Calculated properties

Q: What does GGA-PBEsol give for orthorhombic Be₂Cd₃Se₂Te₃ (Imm2) (at 2 GPa) (remark: doubtful)?
A: The mean electronic relative permittivity is 8.079 and the long-wavelength refractive index (mean over directions) is 2.842.

Task: estimate the GGA-PBEsol result for monoclinic CsKAuP (P2₁/m) (at 1 GPa) (remark: doubtful).
Answer: mean electronic relative permittivity 7.608 and long-wavelength refractive index (mean over directions) 2.758

Q: What does DFT-LDA give for ZnO2 (Pa-3)?
A: The mean electronic relative permittivity is 4.232, the long-wavelength refractive index (mean over directions) is 2.057 and the birefringence (extraordinary less ordinary index) is 0.000.

Task: estimate the r2SCAN+D3(BJ) result for Mg2HgZnTeSe3 (Pmm2).
Answer: mean electronic relative permittivity 6.263 and long-wavelength refractive index (mean over directions) 2.503